Computed values

crystal, functional, unit cell volume [Å³], number of atoms in the cell
L12 NbRh3, BLYP, 61.76, 4